monoclinic TlGdP4O12 in #15; r2SCAN; nearest neighbours (P–O): 1.48 Å; nearest neighbours (Gd–O): 2.37 Å; nearest neighbours (Tl–O): 2.79 Å
monoclinic AuAsTe2 in #3; r2SCAN+rVV10; nearest neighbours (Au–Te): 2.57 Å; nearest neighbours (As–Te): 2.66 Å
monoclinic Ba2In2Sn2As in #12; r2SCAN; nearest neighbours (In–As): 2.70 Å; nearest neighbours (Sn–Sn): 2.98 Å; nearest neighbours (Ba–As): 3.18 Å
cubic Nb6InSb in #200; r2SCAN; nearest neighbours (Nb–Nb): 2.61 Å; nearest neighbours (Nb–Sb): 2.95 Å; nearest neighbours (Nb–In): 2.97 Å
Sr6Mn2RuO12 in C2/m; r2SCAN+U; nearest neighbours (Mn–O): 1.92 Å; nearest neighbours (Ru–O): 1.93 Å; nearest neighbours (Sr–O): 2.46 Å
La6ZnGa5 in Immm; r2SCAN; nearest neighbours (La–Ga): 3.22 Å; nearest neighbours (La–Zn): 3.27 Å
K2BaP2O7 in R32; r2SCAN; nearest neighbours (P–O): 1.52 Å; nearest neighbours (Ba–O): 2.68 Å; nearest neighbours (K–O): 2.70 Å
monoclinic LaNiGa in #12; r2SCAN; nearest neighbours (Ni–Ga): 2.43 Å; nearest neighbours (La–Ni): 2.67 Å
tetragonal PtAg8 in #139; r2SCAN; nearest neighbours (Ag–Ag): 2.85 Å; nearest neighbours (Pt–Ag): 2.87 Å
orthorhombic Pt2RhS4 in #74; r2SCAN; nearest neighbours (Pt–S): 2.32 Å; nearest neighbours (Rh–S): 2.37 Å
orthorhombic BaYAuSi3 in #69; r2SCAN; nearest neighbours (Si–Si): 2.35 Å; nearest neighbours (Au–Si): 2.36 Å; nearest neighbours (Y–Si): 3.29 Å; nearest neighbours (Ba–Si): 3.30 Å
tetragonal TiPd5Ag2 in #139; r2SCAN; nearest neighbours (Pd–Pd): 2.71 Å; nearest neighbours (Ti–Pd): 2.71 Å; nearest neighbours (Pd–Ag): 2.83 Å
tetragonal CsKNa2Te2 in #99; r2SCAN+rVV10; nearest neighbours (Na–Te): 3.13 Å; nearest neighbours (Cs–Te): 3.71 Å; nearest neighbours (K–Te): 3.74 Å
CaCo2Ge2 in I4/mmm; r2SCAN; nearest neighbours (Co–Ge): 2.32 Å; nearest neighbours (Ca–Ge): 3.10 Å
CsRbRuF6 in P312; r2SCAN; nearest neighbours (Ru–F): 1.93 Å; nearest neighbours (Rb–F): 2.75 Å; nearest neighbours (Cs–F): 3.04 Å
rhombohedral BaRhZnGa in #160; r2SCAN; nearest neighbours (Rh–Ga): 2.53 Å; nearest neighbours (Rh–Zn): 2.62 Å; nearest neighbours (Ba–Zn): 3.21 Å
Cs2RbNdF6 in P21/c; r2SCAN; nearest neighbours (Nd–F): 2.28 Å; nearest neighbours (Rb–F): 2.75 Å; nearest neighbours (Cs–F): 2.98 Å
hexagonal Nd3CoAlS7 in #173; r2SCAN; nearest neighbours (Al–S): 2.22 Å; nearest neighbours (Co–S): 2.45 Å; nearest neighbours (Nd–S): 2.85 Å
Mg2Sb in I4/mmm; r2SCAN; nearest neighbours (Mg–Sb): 2.90 Å
orthorhombic Sr2Au3P in #69; r2SCAN; nearest neighbours (Au–P): 2.46 Å; nearest neighbours (Sr–Au): 3.28 Å
tetragonal Sr2Cu4GaSi3 in #115; r2SCAN; nearest neighbours (Cu–Si): 2.42 Å; nearest neighbours (Cu–Ga): 2.48 Å; nearest neighbours (Sr–Cu): 3.19 Å
C6H34B20N2O2 in P-1; r2SCAN+rVV10; nearest neighbours (H–N): 1.02 Å; nearest neighbours (C–H): 1.09 Å; nearest neighbours (H–B): 1.18 Å; nearest neighbours (C–O): 1.23 Å; nearest neighbours (B–N): 1.54 Å; nearest neighbours (B–B): 1.68 Å
triclinic C15H17Br2FeN2O3 in #2; r2SCAN+rVV10; nearest neighbours (Fe–O): 1.90 Å
Hg2Ge2As3P in C2; r2SCAN+rVV10; nearest neighbours (Ge–P): 2.35 Å; nearest neighbours (Ge–As): 2.43 Å; nearest neighbours (Hg–P): 2.53 Å
rhombohedral CaY3Cu4 in #166; r2SCAN; nearest neighbours (Y–Cu): 2.93 Å; nearest neighbours (Ca–Cu): 3.03 Å
tetragonal CaZrNbIr2 in #119; r2SCAN; nearest neighbours (Ir–Ir): 2.56 Å; nearest neighbours (Nb–Ir): 2.63 Å; nearest neighbours (Zr–Ir): 2.63 Å; nearest neighbours (Ca–Ir): 3.43 Å
monoclinic Ni2UO2(PO4)2 in #12; r2SCAN+U; nearest neighbours (P–O): 1.53 Å; nearest neighbours (U–O): 1.89 Å; nearest neighbours (Ni–O): 2.03 Å
monoclinic K2Mg(NH2)4 in #14; r2SCAN; nearest neighbours (N–H): 1.02 Å; nearest neighbours (Mg–N): 2.06 Å; nearest neighbours (K–N): 2.82 Å
tetragonal Pt2CoGa in #123; r2SCAN; nearest neighbours (Pt–Co): 2.68 Å; nearest neighbours (Pt–Ga): 2.68 Å
monoclinic YAgSeS in #4; r2SCAN; nearest neighbours (Ag–S): 2.62 Å; nearest neighbours (Ag–Se): 2.68 Å; nearest neighbours (Y–S): 2.75 Å
orthorhombic MoIr2Si3 in #26; r2SCAN; nearest neighbours (Ir–Si): 2.36 Å; nearest neighbours (Mo–Si): 2.50 Å
Rb2Ag2ZrSe4 in C222; r2SCAN+rVV10; nearest neighbours (Zr–Se): 2.55 Å; nearest neighbours (Ag–Se): 2.67 Å; nearest neighbours (Rb–Se): 3.58 Å